Computed values

| crystal | symmetry | system | functional | remark | result |
|---|---|---|---|---|---|
| C7H4O2SZn | C2/c | - | r2SCAN+rVV10 | - | elastic tensor component C44 5.3 GPa; elastic tensor component C55 2.0 GPa; elastic tensor component C66 2.3 GPa; elastic tensor component C15 -2.3 GPa; elastic tensor component C25 0.0 GPa; elastic tensor component C35 3.2 GPa |
| Cu1 N2 P1 | I-42d | -1.2% uniaxial strain parallel to [001] | r2SCAN | - | frequency of the lowest Γ-point optical mode (negative values denote imaginary frequencies) 116.9 cm^-1; ⟨ε∞⟩ 6.048; directionally averaged long-wavelength refractive index 2.459; signed birefringence (nε − nω) -0.038 |
| Ag1 Au9 In2 | I4/mmm | I4/mmm-type order, 67% pairs of dissimilar atoms | vdW-DF2 | - | DOS within ~0.4 eV of EF 0.325 states/eV per atom |
| Al1 Ga2 Mg1 Sr1 | I-4m2 | - | r2SCAN | - | Sr 4d projected DOS at the Fermi level (states/eV per Sr atom) 0.27; Ga 4s projected DOS at the Fermi level (states/eV per Ga atom) 0.022; Ga 4p projected DOS at the Fermi level (states/eV per Ga atom) 0.32; Al 3p projected DOS at the Fermi level (states/eV per Al atom) 0.13 |
| Ni7 O21 Sr9 | R-3c | - | r2SCAN+U | - | in-plane (ab) electron effective mass 18 m_e; electron effective mass along c 9.3 m_e |
| Fe1 Li4 O12 Te2 W1 | P1 | - | r2SCAN+U shifted to the HSE06 gap | - | calculated offset of the absorption onset above the band gap 0.10 eV; direct absorption edge (α = 10 μm⁻¹) 3.36 eV; absorption coefficient at 589 nm from direct transitions 5.5 per μm; photovoltaic efficiency limit of a 0.5 μm film from direct optical transitions 26.3 % |
| Ca4 Pd3 Pt1 | P4/mmm | - | r2SCAN | - | colour parameter L* 86; colour parameter a* -1; b* 15; CIELAB chroma 15 |
| Ca2 Pt1 Y1 | P4mm | - | r2SCAN | - | absorption cross section per particle volume (C_abs/V) for a small sphere immersed in water, 400 to 700 nm 47 μm²/μm³; absorption cross section per particle volume (C_abs/V) for a small sphere immersed in water, 700 to 1350 nm 6.2 μm²/μm³ |
| Hf6 Ni1 Sb2 | P-62m | - | r2SCAN | - | maximum phonon energy 30 meV |
| Br11 Cs1 Nb4 | Pmma | - | HSE06 | - | calculated band-gap energy 1.09 eV |
| FePtPdMn | I-4m2 | - | SevenNet-l3i5 (machine-learned potential) | not the ground state | bulk modulus B0 201 GPa |
| Cu1 Fe1 O7 P2 | P1 | - | r2SCAN+U | - | slope of ln(magnetic moment) vs. ln(volume) 0.04; B 98.7 GPa |
| InSn | P21/m | - | r2SCAN | - | interband imaginary permittivity ε″ at 0.5 eV 97; interband imaginary permittivity ε″ at 0.75 eV 62; interband imaginary permittivity ε″ at 1 eV 48; interband imaginary permittivity ε″ at 1.25 eV 38; interband imaginary permittivity ε″ at 1.5 eV 40; interband imaginary permittivity ε″ at 2 eV 20 |
| Co2 Ni1 Ru1 | P-6m2 | (11-20) slab, slab thickness = 3.8 Å | HSE06 | doubtful: the run may have ended in a false, metastable or unconverged electronic or spin state | net magnetization 1.82 μB/atom |
| Al1 Ir2 Sn2 | P-3m1 | - | MACE-MPA-0 (machine-learned potential) | - | stiffness matrix element C44 53.78 GPa; Poisson's ratio from the Hill-averaged bulk and shear moduli 0.363; speed of sound (longitudinal, polycrystalline) 4.311 km s⁻¹; S-wave velocity of the polycrystalline material 1.997 km s⁻¹; elastic-constant Debye temperature TD 254.2 K |
| I4 K1 La1 | P2/m | - | r2SCAN+rVV10 | - | me* along b 1.4 m_e; electron effective mass me* at 5° to [101] 2.6 m_e; electron effective mass me* at 4° to [10−1] 14 m_e |